Compound  Space group  Functional  Result  observed
MgPdCm$_2$O$_6$  P2$_1$/c, #14  r2SCAN meta-GGA  E_above_hull 0.0 meV atom⁻¹; atomisation energy per atom 5.62 eV per atom; mass density 9.99 g/cc; M$_{tot}$ 0.00 μB per formula unit; formation energy E$_f$ calculated with spin–orbit coupling (SOC) -2.566 eV per atom  -
C3H8AgN5O2  P21  r2SCAN+rVV10  E_above_hull 240 meV atom⁻¹; atomisation energy per atom 4.18 eV per atom; mass density 2.35 g/cc  -
CsCeGeS$_4$  P2$_1$/m, #11  r2SCAN+rVV10  E_above_hull 6 meV atom⁻¹; atomisation energy per atom 4.58 eV per atom; mass density 4.00 g/cc  CsCeGeS4 (orthorhombic): density = 3.954 g/cm³ (single crystal, X-ray density)
SeOF$_2$  Pca2$_1$, #29  r2SCAN+rVV10  E_above_hull 0.0 meV atom⁻¹; atomisation energy per atom 3.30 eV per atom; mass density 3.59 g/cc  -
Na$_2$PbSnS$_4$  Pmn2$_1$, #31  r2SCAN+rVV10  E_above_hull 69 meV atom⁻¹; atomisation energy per atom 3.53 eV per atom; mass density 3.92 g/cc; formation energy E$_f$ calculated with spin–orbit coupling (SOC) -0.860 eV per atom  -
Ba$_2$AgSbO$_6$  I4/m, #87  r2SCAN meta-GGA  E_above_hull 28 meV atom⁻¹; atomisation energy per atom 4.56 eV per atom; mass density 6.83 g/cc; formation energy E$_f$ calculated with spin–orbit coupling (SOC) -1.901 eV per atom  -
Na$_2$PdRh$_2$Se$_6$  C2/m, #12  r2SCAN meta-GGA  E_above_hull 21 meV atom⁻¹; atomisation energy per atom 3.63 eV per atom; mass density 5.63 g/cc  -
Cs2Mg2Te3  C2/m  r2SCAN+rVV10  E_above_hull 37 meV atom⁻¹; atomisation energy per atom 3.03 eV per atom; mass density 4.14 g/cc; formation energy E$_f$ calculated with spin–orbit coupling (SOC) -1.206 eV per atom  -